Calculated properties

Q: What does r²SCAN give for Ta2CoAu in P4/nmm?
A: The formation energy per atom is -0.09 eV per atom.

Task: estimate the HSE06 result for an In antisite on the Zn site in AgZnInTe3 in Cm.
Answer: (+/0) CTL above the VBM 1.01 eV and (+/0) CTL below the CBM 0.01 eV

Q: What does r²SCAN give for YNi5Ge3 in Pnma?
A: The stiffness matrix element C11 is 261 GPa, the stiffness matrix element C12 is 101 GPa, the stiffness matrix element C13 is 130 GPa, the stiffness matrix element C22 is 241 GPa, the stiffness matrix element C23 is 138 GPa and the stiffness matrix element C33 is 198 GPa.

Q: What does r²SCAN+U+rVV10 give for Mn4(C2O4)(PO4)2·2H2O in P21/c?
A: The occupation n_3p per P atom is 1.0, the barycentre of the filled part of the P 3p band referenced to the valence band edge Ev is -6.37 eV, the occupation n_2p per O atom is 5.0 and the barycentre of the filled part of the O 2p band referenced to the valence band edge Ev is -4.55 eV.

Task: estimate the r²SCAN result for double perovskite Ba2TbOsO6 (remark: 4f levels left out).
Answer: energy above the hull (EAH) 0.0 meV/atom, theoretical density 8.08 g cm⁻³, total magnetization excluding 4f moments 0.00 μB per formula unit and ΔEf with SOC -2.764 eV per atom

Task: estimate the r²SCAN with HSE06 band edges result for an In antisite on the S site in AgInS2 in Pna2_1 (lattice site 4a (0.09 0.13 0.38), growth environment most favourable for its incorporation) (remark: further charges may be stable).
Answer: defect formation energy at the valence band maximum (q = +3) 0.65 eV, defect formation energy at the valence band maximum (q = +2) 1.52 eV, defect formation energy at the valence band maximum (q = +1) 1.65 eV, defect formation energy at the valence band maximum (q = 0) 3.08 eV and defect formation energy at the valence band maximum (q = -1) 4.77 eV

Q: What does r²SCAN give for Cr8Al3B in P422?
A: The theoretical density is 5.911 g cm⁻³, the nearest-neighbor distance averaged over all atoms is 2.246 Å, the unit-cell parameter a is 5.517 Å, the lattice parameter c is 4.685 Å and the mean bond length between the Cr site and its 6 nearest neighbours is 2.415 Å.

Q: What does r²SCAN give for LaScNi2 in R-3m?
A: The interband part of Im ε(ω) at a photon energy of 3 eV is 11 and the interband part of Im ε(ω) at a photon energy of 5 eV is 6.5.